Compound, Symmetry, Functional, Result
PbCrF6 (lead chromium fluoride), "I4/m, no. 87", GGA-PBEsol, unit cell volume (16 atoms) 288.1 Å³
CsCd4As3, R-3m, r2SCAN meta-GGA, unit cell volume (hexagonal axes) 680.2 Å³; number of atoms in the cell 24
BaSrNiSbO6, "F-43m, no. 216", SCAN, unit cell volume 495.7 Å³; number of atoms in the cell 40
ordered AgBr1.5Cl0.5, "Pm, no. 6", rVV10, unit cell volume 163.5 Å³; number of atoms in the cell 6
NaGdTiGeO6, "Pc, no. 7", r2SCANh, unit cell volume (Z = 2) 211.6 Å³
LiTl2AlCl6 (lithium thallium aluminum chloride), "Fm-3m, no. 225", r2SCAN meta-GGA, unit cell volume (Z = 4) 938.4 Å³
MnP-type IrSi, Pnma, GGA-PBE, unit cell volume 115.4 Å³; number of atoms in the cell 8
CrSiTe3, "R-3, no. 148", r2SCAN+rVV10, "unit cell volume (hexagonal axes, 30 atoms) 837.9 Å³; volume per atom 27.93 Å³"
Si2CNF, "P3m1, no. 156", r2SCAN+rVV10, unit cell volume (Z = 1) 55.10 Å³; volume per atom 11.02 Å³
AgCuCdSnSe4, "I-4, no. 82", r2SCAN+rVV10, unit cell volume 412.6 Å³; number of formula units Z 2
ZnMnO2F2, "Cmmm, no. 65", rVV10, unit cell volume 137.1 Å³; number of atoms in the cell 12
Ga3AlN2As2, P3m1, PET-MAD-S 1.6 (machine-learned potential), unit cell volume (8 atoms) 131.1 Å³